First-principles data

## LaPd5P2 [Immm]
r2SCAN results
unit cell volume (16 atoms): 270.7 Å³

## MgNi2O4 [I41/a]
PBE results
unit cell volume: 285.8 Å³
number of atoms in the cell: 28